Compound	Symmetry	System	Functional	Remark	Electron effective mass [m0]
FeSi4P4	P1	-	r2SCAN meta-GGA	-	0.60
CCl₂F₃I	Cmce, orthorhombic	-	rVV10	doubtful	3.38
MgV₃I₈	C2/m, monoclinic	-	r2SCAN+U+rVV10	-	3.70
CaPb₂Te₃	Immm, orthorhombic	in the unit cell of CaSn₂Te₃	DFT (PBEsol)	-	0.15
Bi2(SO4)3	R-3c	-	r2SCAN meta-GGA	-	0.75
AgCu3S2	Ibam	-	r2SCAN meta-GGA	-	0.25
TiHf3S5Se3	P3m1	-	HSE06 hybrid DFT	-	0.95
In2ZrF6	C2/m	-	r2SCAN+rVV10	-	1.60